Zr2Pt2AlBi in I-42d / DFT-r2SCAN / energy above the convex hull 0.0 meV atom⁻¹ / cohesion energy 5.80 eV per atom / ρ<sub>calc</sub> 10.43 g/cm3 / formation energy with SOC -1.006 eV per atom
CsO<sub>8</sub>S<sub>2</sub>Sc in P-3m1 / r²SCAN + SOC / r2SCAN-calculated gap including spin-orbit effects 4.77 eV